DFT results

HSE06 predicts that Sr2PtZn (#160) has a cell volume (hexagonal axes, Z = 3) of 403.8 Å³.
r2SCAN+rVV10 gives HgCd4Se5 (#156) a cell volume of 570.6 Å³, a number of formula units Z of 2 and a volume per atom of 28.53 Å³.
r2SCAN predicts that Pd8Ge3Si (#187) has a volume of the unit cell of 177.9 Å³ and a number of formula units Z of 1.
LDA predicts that Rb2HCl (P4/mmm) has a unit cell volume of 120.5 Å³ and a number of formula units Z of 1.